DFT results

| formula | symmetry | case | theory | result |
|---|---|---|---|---|
| triclinic TiZrS4Br3Cl | No. 1 | - | r²SCAN+D3(BJ) | hole effective mass mh* harmonically averaged over directions 1.850 mₑ; largest normal-mode wavenumber at the simulation cell's Brillouin-zone center 576.9 cm-1; mixing energy relative to Zr2S4Br3Cl and Ti2S4Br3Cl in the P1 structure 4.984 meV per atom |
| Hg5Pb | Pmmn | (010) surface | r²SCAN+rVV10 | surface energy per unit area 0.54 J/m^2 |
| CaAuZnGa2 | Imm2 | - | DFT-r2SCAN | computed fundamental gap including spin–orbit effects 0.00 eV |
| LaBi3Se6 | P21/m | Sn on Bi's site, site 2e at 0.6 0.25 0.15 | r²SCAN+rVV10 with HSE06 band edges | N_unpaired (q = +1) 0.00; N_unpaired (q = 0) 1; N_unpaired (q = -1) 0.00 |
| Sc4IrAl3 | Pmmm | (112) surface | DFT-r2SCAN | surface energy per unit area 1.43 J/m^2 |
| MgTe | F-43m | - | DFT-r2SCAN | total magnetic moment per atom 0.00 μB per atom |
| tetragonal AgPd5P | No. 123 | neutral palladium-site vacancy (VPd), 1a position, fractional coordinates 0, 0, 0, palladium-rich environment | DFT-r2SCAN | energy of formation 1.06 eV |
| BaP8 | P-1 | - | DFT-r2SCAN | stiffness coefficient c11 77.7 GPa; stiffness coefficient c12 21.3 GPa; stiffness coefficient c13 23.6 GPa; stiffness coefficient c22 82.1 GPa; stiffness coefficient c23 22.9 GPa; stiffness coefficient c33 85.3 GPa |